Crystal	Symmetry	Theory	Result
intermetallic Hf$_4$VIr$_3$	I4/mmm, #139	r2SCAN meta-GGA	unit cell volume 276.8 Å³; number of atoms in the cell 16
intermetallic LaIrPt	P-6m2, #187	GGA-PBEsol	unit cell volume (3 atoms) 65.65 Å³
copper silicide (Cu$_3$Si$_2$)	R-3m, #166	r2SCAN+SOC	volume of the conventional unit cell (hexagonal axes) 183.0 Å³; number of formula units Z 3
Al$_6$As$_4$SbP	Cm, #8	WC	cell volume V (Z = 2) 572.3 Å³
Cu$_8$Fe$_2$O$_5$(PO$_4$)$_4$	C2/m, #12	r2SCAN+U	unit-cell volume 832.3 Å³; number of formula units Z 2
Be$_2$SeTe	P-4m2, #115	DFT-LDA	unit-cell volume 75.59 Å³; number of formula units Z 1; volume per atom 18.90 Å³
rubidium sodium plutonium chloride (Rb$_2$NaPuCl$_6$)	P2$_1$/c, #14	r2SCAN+rVV10	cell volume 596.6 Å³; number of formula units Z 2
Ag3InGeO5	P-1	r2SCAN+rVV10	cell volume V (40 atoms) 555.2 Å³